At the the RPA on the spins' coupling (on r²SCAN+U's orbitals) level, 4H-BaMnO3 (P63/mmc) shows a RPA energy gain of ferromagnetic over antiparallel alignment of -99 meV per magnetic atom.
According to r2SCAN, the (001) facet of pyrite-type SnN2 (7.6 Å slab) has a valence band maximum below the vacuum level of 4.19 eV.
According to r²SCAN+U, RbMnCl3 (Pm-3m, No. 221) has a shear modulus μ of 19.2 GPa, a Young's modulus of 48.7 GPa, a Poisson's ratio of 0.27, a crystallographic density Dx of 3.14 g/cm^3, a modulus of hydrostatic compression of 35.1 GPa and an AU of 0.01. As measured, RbMnCl3 (hexagonal, hexagonal BaTiO3 type, P63/mmc) has a density of 3.107 g/cm³ (X-ray density).
According to HSE06, Sc6As2Te3S (C2/m) has a calculated bandgap of 0.00 eV.